Computed values

## GaSb(111)A [F-43m]/MgTiO3(0001) [R-3] heterojunction
r²SCAN+rVV10 with HSE06 band edges results
valence band lineup (GaSb measured from MgTiO3): 4.51 eV
conduction band lineup (GaSb measured from MgTiO3): -0.14 eV

## Ni0.625Mg0.375MoO4 (P2/c, no. 13), random substitutional alloy
DFT-HSE06 results
computed band gap: 3.4 eV

## ZnB2Se4 (I-42m, no. 121)
r²SCAN+rVV10 results
computed smallest direct gap: 1.44 eV

## VRhPt14 (P4/mmm, no. 123)
DFT-r2SCAN results
magnetisation μ_0M: 0.074 T
spin polarization at the Fermi level: -14 %

## La2ZnRuO6 (R-3, no. 148)
DFT-r2SCAN results
compression modulus: 173 GPa

## Ba2BiInS5 (Cmc21, no. 36), Pb at the Bi position
r²SCAN+rVV10 with HSE06 band edges results
acceptor ionization energy (0/-): 0.68 eV
transition level ε(0/-) measured down from the CBM: 1.59 eV

## MnPd9Sn2 (P4/mmm, no. 123)
DFT-r2SCAN results
remark: metallic, and in good metals electrons carry most of the heat
Pugh's ratio B/G: 3.26
longitudinal wave speed c_L: 4.57 km s⁻¹
shear sound velocity: 2.13 km s⁻¹
average sound velocity: 2.40 km s⁻¹
characteristic Debye temperature Θ: 286 K
minimum phonon thermal conductivity: 0.79 W m⁻¹ K⁻¹

## La2Ni3Ge (P-6m2)
DFT (LDA) results
remark: without LO-TO splitting
ω_max(Γ): 254 cm⁻¹

## Eu3Po(SO4)4 (Pm)
DFT-r2SCAN results
formation energy: -2.0 eV/atom

## A15 V3Ge (Pm-3n)
PET-OMat (a learned potential that was trained on PBE), at its own relaxed structure and not DFT's results
formation energy: -0.3 eV/atom
expt.: formation enthalpy = -141.2 kJ/mol (cubic, 298 K)

## Bi2Zr5O13 (P21/c)
DFT-PBEsol results
formation energy: -2.9 eV/atom

## Lu4HfTi3O14 (Cc, no. 9)
r²SCAN+U results
density ρ: 7.92 g/cc

## RbIrSe2 (R3m, no. 160)
DFT (LDA) results
remark: doubtful: it includes the strain energy of another functional's geometry
formation energy: -0.6 eV/atom

## Sc3Zn2In4 (C2/m, no. 12)
DFT-r2SCAN results
elastic tensor component C11: 142 GPa
elastic tensor component C12: 53.4 GPa
elastic tensor component C13: 33.8 GPa
elastic tensor component C22: 151 GPa
elastic tensor component C23: 49.7 GPa
elastic tensor component C33: 131 GPa

## SrWO4 (strontium tungsten oxide) (P4/nbm, no. 125), C at the O position
r²SCAN with HSE06 band edges results
number of unpaired electrons (q = -2): 0.00

## sillenite-type Bi12TiO20
DFT-r2SCAN results
Pugh's ratio B/G: 1.93
longitudinal wave speed c_L: 3.40 km s⁻¹
shear sound velocity: 1.88 km s⁻¹
average sound velocity: 2.10 km s⁻¹
characteristic Debye temperature Θ: 247 K
minimum phonon thermal conductivity: 0.62 W m⁻¹ K⁻¹